{"compound": "Sn2PtSe6", "space_group": "P-31m", "method": "rev-vdW-DF2", "bulk modulus B [GPa]": 33}
{"compound": "zincblende strontium oxide", "method": "AFQMC", "bulk modulus B [GPa]": 65, "measured": "SrO (Fm-3m): bulk modulus 90.6 GPa (isothermal, powder XRD compression)"}
{"compound": "Y3Al4Sn2", "space_group": "P-62m, no. 189", "method": "r2SCAN meta-GGA", "bulk modulus B [GPa]": 74}
{"compound": "KBaGdMo3O12", "space_group": "C2", "method": "r²SCAN+U", "bulk modulus B [GPa]": 60}